Calculated properties

* 3C-SiC–a-Sr0.7Ti0.3O1.3 interface: r²SCAN with hybrid band edges (remark: a learned potential made the glass; this method failed its lab check) electron barrier 2.856 eV, hole barrier 0.379 eV
* bcc Na(110)/orthorhombic SrCaSi(100) stack: r²SCAN+rVV10 with HSE06 band edges (remark: this method failed a lab check: a barrier's change between two metals on one substrate) electron barrier 0.0573 eV, hole barrier 0.784 eV
* Pm-3m LaZn(111) on Fd-3m C(111), fit 3: r²SCAN+rVV10 with HSE06 band edges (remark: this method failed a lab check: a barrier's change between two metals on one substrate) electron barrier 3.90 eV, hole barrier 1.40 eV
* Fm-3m Ag(111) on R-3c IrF3(0001): r²SCAN+rVV10 with HSE06 band edges (remark: this method failed a lab check: a barrier's change between two metals on one substrate) electron barrier 1.98 eV, hole barrier 1.25 eV
* bcc Ta(110)/monoclinic Al2O3(100) stack, lattice match 2: r²SCAN+rVV10 with HSE06 band edges (remark: this method failed a lab check: a barrier's change between two metals on one substrate) electron barrier 2.03 eV, hole barrier 4.61 eV
* BeTe(110) with a TiSi2 overlayer: r²SCAN with HSE06 band edges (remark: this method failed a lab check: a barrier's change between two contacts on one III–V crystal; this method failed a lab check: a barrier's change between two nitrides or other such compounds on Si or Ge) electron barrier 1.87 eV, hole barrier 0.54 eV
* V(110) on Mg2SiO4(100) (olivine structure): r²SCAN+rVV10 with HSE06 band edges electron barrier 2.36 eV
* Pt(111) on Si-ended La2SiO5(010) (X1 oxyorthosilicate structure): r²SCAN+rVV10 with HSE06 band edges electron barrier 3.19 eV
* fcc Au(111)/monoclinic Cu2GeS3(010) stack: r²SCAN+rVV10 with HSE06 band edges (remark: this method failed a lab check: a barrier's change between two metals on one substrate) electron barrier 0.547 eV, hole barrier 0.683 eV
* orthorhombic BaPd(010)/rhombohedral ScBO3(10-14) stack: r²SCAN+rVV10 with HSE06 band edges (remark: this method failed a lab check: a barrier's change between two metals on one substrate) electron barrier 0.88 eV, hole barrier 5.44 eV
* GaN(0001) with a HfB2 overlayer: r²SCAN with HSE06 band edges (remark: this method failed its lab check) electron barrier 1.84 eV, hole barrier 1.31 eV
* hexagonal MoN(10-11)/orthorhombic BaSiN2(010) stack: r²SCAN+rVV10 with HSE06 band edges (remark: this method failed a lab check: a barrier's change between two metals on one substrate) electron barrier 1.81 eV, hole barrier 2.33 eV
* Au(111)–KBr(001) interface: r²SCAN+rVV10 with HSE06 band edges electron barrier 3.19 eV
* ZnSe(001) with an Er3Si5 overlayer: r²SCAN with HSE06 band edges (remark: this method failed a lab check: a barrier's change between two contacts on one III–V crystal; this method failed a lab check: a barrier's change between two nitrides or other such compounds on Si or Ge; 4f levels left out) electron barrier 1.03 eV, hole barrier 1.26 eV
* Ti2AlN on 4H-SiC(0001): r²SCAN with HSE06 band edges (remark: this method failed its lab check) electron barrier 0.62 eV, hole barrier 2.51 eV
* Ge(111) with a Mo2B overlayer: r²SCAN with HSE06 band edges (remark: this method failed its lab check) electron barrier 0.35 eV, hole barrier 0.30 eV
* Sb(0001)–YVO4(100) interface: r²SCAN+rVV10 with HSE06 band edges electron barrier 0.294 eV
* Ni(001)–ThO2(111) interface: r²SCAN+rVV10 with HSE06 band edges electron barrier 2.56 eV
* tetragonal Sr2Nb5O9(001)/loellingite FeAs2(101) stack: r²SCAN+rVV10 with HSE06 band edges (remark: this method failed a lab check: a barrier's change between two metals on one substrate) electron barrier 0.610 eV, hole barrier 0.714 eV
* ZnSe(001) with a Zr2Cu overlayer: r²SCAN with HSE06 band edges (remark: this method failed its lab check) electron barrier 0.71 eV, hole barrier 1.58 eV
* EuSi2 on diamond(111): r²SCAN with HSE06 band edges (remark: this method failed its lab check) electron barrier 3.94 eV, hole barrier 1.35 eV
* fluorine at an interfacial interstitial position in the NiGe(010)/Ge(001) contact, 1.55×10¹⁴ per cm²: r²SCAN (remark: another sort of site lies lower; the Fermi level reaches a band edge; a lone dopant may differ; an idealized interface; this method failed its lab check) electron barrier 0.21 eV, hole barrier 0.15 eV
* AlN(0001) with a TaPd3 overlayer: r²SCAN with HSE06 band edges (remark: this method failed its lab check) electron barrier 2.98 eV, hole barrier 2.63 eV
* tetragonal MoO2(100)/monoclinic ScTaO4(11-1) stack, lattice match 2: r²SCAN+rVV10 with HSE06 band edges (remark: this method failed a lab check: a barrier's change between two metals on one substrate) electron barrier 2.88 eV, hole barrier 2.91 eV
* orthorhombic ZrPtGe(001)/SiC(110) (F-43m) stack: r²SCAN+rVV10 with HSE06 band edges (remark: this method failed a lab check: a barrier's change between two metals on one substrate) electron barrier 0.63 eV, hole barrier 1.60 eV
* RuO2(110)/SnS monolayer junction: r²SCAN+rVV10 with HSE06 band edges (remark: the sheet didn't stay whole; this method failed a lab check: a barrier's change between two contacts, against spectra) electron barrier 1.19 eV, hole barrier 0.948 eV
* interstitial F at the NiSi2(110)/Si(110) interface, 1.59×10¹⁴ per cm²: HSE (remark: another sort of site lies lower; a lone dopant may differ; an idealized interface; the same calculation in r2SCAN failed its lab check) electron barrier 0.25 eV, hole barrier 0.90 eV
* tetragonal YSi2(001)/cubic ScNiBi(100) stack: r²SCAN+rVV10 with HSE06 band edges (remark: this method failed a lab check: a barrier's change between two metals on one substrate) electron barrier 0.25 eV, hole barrier -0.04 eV
* InGaP2(110) with a Ta2B overlayer: r²SCAN with HSE06 band edges (remark: this method failed its lab check) electron barrier 0.71 eV, hole barrier 1.02 eV
* Heusler Co2MnGe(100)/hexagonal Al5C3N(0001) stack: r²SCAN+rVV10 with HSE06 band edges (remark: this method failed a lab check: a barrier's change between two metals on one substrate) electron barrier 0.781 eV, hole barrier 1.52 eV
* WSe2 monolayer–a-Si2Y2O7 interface: r²SCAN with hybrid band edges (remark: a learned potential made the glass; this method failed its lab check) electron barrier 1.952 eV, hole barrier 3.581 eV
* AlSb(001) with an Os overlayer: r²SCAN with HSE06 band edges (remark: this method failed a lab check: a barrier's change between two contacts on one III–V crystal; this method failed a lab check: a barrier's change between two nitrides or other such compounds on Si or Ge) electron barrier 0.821 eV, hole barrier 0.750 eV